Ga2AlP3 (space group Cm), Cm order with 39% unlike pairs | PBEsol+D3(BJ) | energy per atom referenced to the Cm-ordered phase with 44% unlike pairs: -0.317 meV/atom